First-principles data

compound	symmetry	theory	remark	result
TaWN	P4/nmm	DFT-PBEsol	-	volume of the conventional unit cell 73.72 Å³; number of formula units Z 2
Bi₂OF₄	P1̄	r2SCAN+rVV10	-	cell volume V (14 atoms) 191.8 Å³; volume per atom 13.70 Å³
CaSm3C	Pm-3m	DFT-r2SCAN	-	cell volume V (Z = 1) 144.3 Å³
ordered Cd₀.₄Zn₀.₆Se	R3m	DFT-r2SCAN	-	volume of the unit cell (hexagonal axes) 752.6 Å³; number of atoms in the cell 30; volume per atom 25.09 Å³
ordered Sn₀.₅Si₁.₅GeC	P3m1	PET-MAD-S 1.6 (machine-learned potential)	-	conventional cell volume (8 atoms) 126.2 Å³; volume per atom 15.77 Å³
wakefieldite (yttrium orthovanadate)	-	r2SCAN+rVV10	-	volume of the unit cell (24 atoms) 316.6 Å³
cubic Heusler Mn₃Ga	-	r2SCAN-L	not the ground state	unit-cell volume 203.0 Å³; number of formula units Z 4; volume per atom 12.69 Å³
HfPtGa₂	Cmcm	DFT-r2SCAN	-	unit cell volume 264.9 Å³; number of atoms in the cell 16